Crystal & Space group & Case & Functional & Remark & Result \\
\hline
RbLiS & P4/nmm & electron carriers & HSE06 + spin-orbit coupling & - & maximum S²σ/τ at 300 K 2.4 ×10¹⁰ W/(m K² s); maximum S²σ/τ at 600 K 6.5 ×10¹⁰ W/(m K² s); maximum S²σ/τ at 900 K 12 ×10¹⁰ W/(m K² s) \\
Zr$_3$Sn$_2$S$_8$ & C2/m & hole-type charge carriers & HSE06 + spin-orbit coupling & - & maximum S²σ/τ at 300 K 7.9 ×10¹⁰ W/(m K² s); maximum S²σ/τ at 600 K 22 ×10¹⁰ W/(m K² s); maximum S²σ/τ at 900 K 35 ×10¹⁰ W/(m K² s) \\
wurtzite zinc oxide & - & hole-type charge carriers & HSE06 + spin-orbit coupling & - & maximum PF/τ at 300 K with a Seebeck coefficient of at least 100 μV/K in magnitude 13 ×10¹⁰ W/(m K² s) \\
BiMg$_2$InO$_6$ & R3 & hole-type charge carriers & r2SCAN + spin-orbit coupling & - & maximum S²σ/τ at 300 K 27 ×10¹⁰ W/(m K² s); maximum S²σ/τ at 600 K 32 ×10¹⁰ W/(m K² s); maximum S²σ/τ at 900 K 31 ×10¹⁰ W/(m K² s) \\
BaSr$_3$Zr$_4$O$_{12}$ & Pm & electron carriers & HSE06 + spin-orbit coupling & - & maximum S²σ/τ at 300 K 12 ×10¹⁰ W/(m K² s); maximum S²σ/τ at 600 K 40 ×10¹⁰ W/(m K² s); maximum S²σ/τ at 900 K 72 ×10¹⁰ W/(m K² s) \\
TaRuAs & F$\bar{4}$3m & hole-type charge carriers & HSE06 + spin-orbit coupling & - & maximum S²σ/τ at 300 K 23 ×10¹⁰ W/(m K² s); maximum S²σ/τ at 600 K 70 ×10¹⁰ W/(m K² s); maximum S²σ/τ at 900 K 120 ×10¹⁰ W/(m K² s) \\
monazite-type lanthanum arsenate & - & hole-type charge carriers & r2SCAN + spin-orbit coupling & - & maximum S²σ/τ at 300 K 5.8 ×10¹⁰ W/(m K² s); maximum S²σ/τ at 600 K 8.6 ×10¹⁰ W/(m K² s); maximum S²σ/τ at 900 K 11 ×10¹⁰ W/(m K² s) \\
Ba2YTaO6 & Fm-3m & holes & HSE06 + spin-orbit coupling & - & maximum S²σ/τ at 300 K 35 ×10¹⁰ W/(m K² s); maximum S²σ/τ at 600 K 62 ×10¹⁰ W/(m K² s); maximum S²σ/τ at 900 K 76 ×10¹⁰ W/(m K² s) \\
Sr$_5$Bi$_2$OS & P4/mmm & hole-type charge carriers & r2SCAN + spin-orbit coupling & The undoped crystal's own electrons and holes change the coefficient by 10 μV/K or more up to 10¹⁸ per cm³ at 900 K, and the second set's often at heavier doping and lower temperature too. Those values hang on the gap, and on giving electrons and holes the same relaxation time. r2SCAN usually makes a gap too narrow & maximum S²σ/τ at 300 K 3.3 ×10¹⁰ W/(m K² s); maximum S²σ/τ at 600 K 7.2 ×10¹⁰ W/(m K² s); maximum S²σ/τ at 900 K 11 ×10¹⁰ W/(m K² s) \\
Ba$_2$BiInS$_5$ & Cmc2$_1$ & electron carriers & HSE06 + spin-orbit coupling & - & maximum S²σ/τ at 300 K 9.9 ×10¹⁰ W/(m K² s); maximum S²σ/τ at 600 K 19 ×10¹⁰ W/(m K² s); maximum S²σ/τ at 900 K 26 ×10¹⁰ W/(m K² s) \\
LuNbO4 & C2/m & electrons & HSE06 + spin-orbit coupling & - & maximum S²σ/τ at 300 K 5.5 ×10¹⁰ W/(m K² s); maximum S²σ/τ at 600 K 14 ×10¹⁰ W/(m K² s); maximum S²σ/τ at 900 K 20 ×10¹⁰ W/(m K² s) \\
Ba$_2$BiVO$_6$ & Cmc2$_1$ & electron carriers & HSE06 + spin-orbit coupling & - & maximum S²σ/τ at 300 K 10 ×10¹⁰ W/(m K² s); maximum S²σ/τ at 600 K 17 ×10¹⁰ W/(m K² s); maximum S²σ/τ at 900 K 20 ×10¹⁰ W/(m K² s) \\